Computed values

| formula | space group | method | elastic constant (C11) [GPa] | elastic constant (C12) [GPa] | elastic constant (C13) [GPa] | elastic constant (C33) [GPa] | elastic constant (C44) [GPa] | elastic constant (C66) [GPa] |
|---|---|---|---|---|---|---|---|---|
| CaHfZn | #129 | r²SCAN | 86.8 | 36.4 | 35.3 | 87.5 | 21.1 | 43.9 |